{"compound": "trifluoramine", "space_group": "P63mc, no. 186", "method": "BSE on r²SCAN", "F K-edge linear dichroism [Mb]": 2.83, "redshift of the first fluorine K-edge peak from the conduction band onset by the Bethe-Salpeter equation [eV]": 8.5}